With r²SCAN, we obtain for BaPt$_3$Ga$_4$ (space group P4/mmm, No. 123) a bandwidth of hyperbolic dispersion of 0.00 eV and an avg. Im ε$_{inter}$ for λ from 800 to 2500 nm of 38.